First-principles data

Cu2PdSnSe4 (space group I-42m, #121)
functional: r²SCAN
absorption cross section per unit volume of a small sphere in water from 400 to 700 nm: 21 μm²/μm³
absorption cross section per unit volume of a small sphere in water from 700 to 1350 nm: 15 μm²/μm³

PdGeO4 (space group C2/m, #12), Pd monovacancy (V_Pd), chemical potential limit: equilibrium with host decomposition phases
functional: r2SCAN+rVV10 with HSE06 band edges
E_f(q = +2, EF = E_VBM): 3.43 eV
E_f(q = +1, EF = E_VBM): 3.75 eV
E_f(q = 0, EF = E_VBM): 4.95 eV
E_f(q = -1, EF = E_VBM): 6.87 eV
E_f(q = -2, EF = E_VBM): 9.16 eV
E_f(q = -3, EF = E_VBM): 12.38 eV

Na2LiTlI4 (space group Cmmm), +1% biaxial strain in the (010) plane, other dimensions held
functional: PBEsol
remark: without LO-TO splitting
top zone-centre optical mode: 188 cm-1

omega-Ti, under uniaxial strain of +1.2% in the [1-100] direction
functional: HSE06
mean carrier speed at the Fermi energy: 2.209 10⁵ m/s
E(ε) − E(0): 1.243 meV atom⁻¹
uniaxial stress (+ tensile, − compressive): 2.200 GPa

Pb2H2O2ClBr (space group P3m1, #156)
functional: DD-RSH-CAM
strong-absorption onset (α = 10 μm⁻¹): 5.312 eV
R at 589 nm: 11.56 %
refractive index n (λ = 589 nm): 2.030
imaginary part of the refractive index at 589 nm: 0.000
refractive index n (λ = 193 nm): 2.326
imaginary part of the refractive index at 193 nm: 1.225

CaLa2IrO6 (space group P21/c)
functional: r²SCAN
elastic stiffness C46: 8.4 GPa

tetragonal SrMoO4
functional: HSE06
calculated smallest valence-to-conduction band separation at the same k-point: 5.25 eV
calculated E_gap with SO coupling: 5.25 eV

Mg4Au3 (space group R-3m, #166)
functional: r²SCAN
average volume per atom: 19.1 Å³ per atom

ordered Sn0.75Ge0.25S (space group Pm, #6), at 600 kelvin
functional: r2SCAN+rVV10
frequency ω at which the normalized cumulative κL reaches 50%: 42 cm-1
frequency ω at which the normalized cumulative κL reaches 90%: 108 cm-1

ordered Sn0.375Si0.125Ge0.5 (space group Cm, #8)
functional: AM05
density of electronic states g(E) within roughly 0.2 eV on either side of the Fermi level: 0.102 states/eV per atom

HgBeTe2 (space group I-42d, #122), (110)-oriented surface, top layer Te, then HgBe
functional: r2SCAN+rVV10
direction-averaged surface stress (tensile positive): 0.4 N/m

BaMgO2 (space group Cmcm, #63), O self-interstitial (O_i)
functional: r2SCAN with HSE06 band edges
remark: further charges may be stable
E_ZPL (hole capture, initial charge -1): 2.74 eV
classical barrier ΔEb for non-radiative hole capture in the -1 charge state: 0.06 eV

Ca3Si2P4 (space group P21/c, #14)
functional: HSE06
calculated smallest valence-to-conduction band separation at the same k-point: 1.53 eV
calculated E_gap with SO coupling: 1.53 eV

Y5ScCu6 (space group Immm, #71)
functional: r²SCAN
E_form: -0.22 eV atom⁻¹

CoIrCl6 (space group P1)
functional: r2SCAN+U+rVV10
Co-site Vzz: 9.13 ×10²¹ V/m²
cobalt electric field gradient (EFG) asymmetry parameter: 0.28
unsigned quadrupole coupling constant (QCC) of Co: 92.8 MHz
frequency of the uppermost Co NQR line: 19.7 MHz

Li4PdCrO6 (space group C2)
functional: r2SCAN shifted to the HSE06 gap
calculated optical absorption onset relative to Eg: 0.05 eV
direct absorption edge (α = 10 μm⁻¹): 2.59 eV
absorption coefficient at 589 nm from direct transitions: 0.00 per μm
ideal PCE at 0.5 μm absorber thickness (direct transitions only): 11.3 %

Ag2SiTe3 (space group P21/c, #14), (100)-oriented surface, top layer AgTe, then Ag, from the bulk band edges
functional: HSE06
surface ionization potential: 5.33 eV

marcasite RuP2
functional: r²SCAN
phonon free energy at 50 K: 57 meV atom⁻¹
phonon free energy at 100 K: 56 meV atom⁻¹
phonon free energy at 200 K: 49 meV atom⁻¹
phonon free energy at 298 K: 33 meV atom⁻¹
phonon free energy at 600 K: -53 meV atom⁻¹
phonon free energy at 1000 K: -225 meV atom⁻¹

Sr2MgNi3Sn4 (space group P-4m2, #115)
functional: r²SCAN
incompressibility: 70 GPa

Ba2ScInS5 (space group Cmc21, #36)
functional: r2SCAN+rVV10
hole effective mass along b: 1.1 m₀
hole mass parallel to the c-axis: 2.5 m₀
hole effective mass along [100]: 3.7 m₀

CaGaAlSe4 (space group P4/nbm, #125)
functional: r2SCAN+rVV10
average volume per atom: 24.8 Å³ per atom

K2TlNpBr6 (space group P21/c)
functional: r2SCAN+U
magnitude of the Np spin magnetic moment with spin-orbit coupling: 3.65 μB
total spin magnetization with SOC: 3.88 μB per formula unit

Cs2PaAt6 (space group Fm-3m, #225)
functional: r2SCAN+rVV10
Cs-site Vzz: 0.00 ×10²¹ V/m²
At-site Vzz: 16.1 ×10²¹ V/m²
astatine electric field gradient (EFG) asymmetry parameter: 0.00

LaRu4P12 (space group Im-3, #204)
functional: r²SCAN
real permittivity ε′ at 633 nm: 23
imaginary part of the relative permittivity at 633 nm: 5.4

β-YF3, CB electrons
functional: r2SCAN + spin-orbit coupling
thermoelectric power at room temperature and a carrier density of 1e+18 cm⁻³: -722 μV/K
thermoelectric power at room temperature and a carrier density of 1e+19 cm⁻³: -524 μV/K
thermoelectric power at room temperature and a carrier density of 1e+20 cm⁻³: -326 μV/K
thermoelectric power at room temperature and a carrier density of 1e+21 cm⁻³: -139 μV/K

FeNi3 (space group Pmmm)
functional: r²SCAN
Fe-site Vzz: -2.75 ×10²¹ V/m²
iron electric field gradient (EFG) asymmetry parameter: 0.08

PdAuZn2 (space group P4/mmm, #123)
functional: r²SCAN
average volume per atom: 14.8 Å³ per atom

β-MgAgSb (space group P4/nmm, #129)
functional: r2SCAN + spin-orbit coupling
remark: The undoped crystal's own electrons and holes change the coefficient by 10 μV/K or more up to 10²¹ per cm³ at 300 K, up to 10²¹ at 600 K and up to 10²¹ at 900 K, and the second set's often at heavier doping and lower temperature too. Those values hang on the overlap, and on giving electrons and holes the same relaxation time. r2SCAN can close a real gap. HSE06 gives these bands no gap
intrinsic carrier concentration at room temperature: 4.5e+20 per cm³
intrinsic carrier concentration at 600 K: 4.7e+20 per cm³
intrinsic carrier concentration at 900 K: 5.1e+20 per cm³

Y2AsO2 (space group I4/mmm, #139)
functional: SevenNet-l3i5 (machine-learned potential)
E_form: -2.67 eV atom⁻¹

Ag2O (space group Ibam)
functional: r²SCAN
O-site Vzz: 1.81 ×10²¹ V/m²
oxygen electric field gradient (EFG) asymmetry parameter: 0.78
unsigned quadrupole coupling constant (QCC) of O: 1.12 MHz
frequency of the uppermost O NQR line: 0.308 MHz

NiPdCuGa (space group I-4m2, #119)
functional: r²SCAN
perceptual lightness L*: 79
CIELAB a*: 2
CIELAB yellow-blue coordinate b*: -1
colour coordinate C* (CIELAB): 3

BaMgTe2 (space group Pnma)
functional: r²SCAN
modulus of rigidity: 17 GPa
Young's modulus: 42 GPa